First-principles data

Formula  Space group  Theory  Remark  Energy of mixing from GaAl2BP4 and GaIn2BP4 in the Amm2 structure [meV/atom]
GaAlInBP4  Pm  WC  doubtful: it includes the strain energy of another functional's geometry  11.59